1. orthorhombic NiPd₃O₆ (Pbam), start: r²SCAN+U: G0W0 from r2SCAN+U splitting of the conduction edge between the spins by G0W0 from r2SCAN+U 0.00 eV, splitting of the valence edge between the spins by G0W0 from r2SCAN+U 0.00 eV